Computed values

Compound & Space group & System & Method & Largest ratio of power factor to scattering time at room temperature with a thermopower of at least 100 μV/K in magnitude [×10¹⁰ W/(m K² s)] & Largest ratio of power factor to scattering time at 600 K with a thermopower of at least 100 μV/K in magnitude [×10¹⁰ W/(m K² s)] \\
\hline
InS & R3m & electrons & HSE06+SOC & 1.7 & 4.8 \\